Calculated properties

| Formula | Symmetry | Method | Remark | Result |
|---|---|---|---|---|
| tetragonal Mn₄TiV₅ | P4/mmm | r²SCAN | may be wrong, to judge by measurements | TC 2460 K; mean-field critical temperature 3610 K; Curie–Weiss θ -6330 K |
| rhombohedral Co₃Sc₂Si | R3̄m | r²SCAN | - | TC 449 K; mean-field critical temperature 595 K; Curie–Weiss θ 595 K; width of the magnon spectrum 558 meV |